First-principles data

r²SCAN predicts that Sc4PdPtCu2 intermetallic (R-3m, rhombohedral) has an average volume per atom of 17.4 Å³ per atom.
r²SCAN gives the nickel gallium germanide Ni7GaGe2 (I4/mmm, tetragonal) an average volume per atom of 12.3 Å³ per atom.
optB86b-vdW gives AgAlSeS (I212121) an average volume per atom of 22.8 Å³ per atom.
r²SCAN predicts that the lanthanum rhodium silicide La3RhSi3 (C2/m, monoclinic) has an average volume per atom of 23.7 Å³ per atom.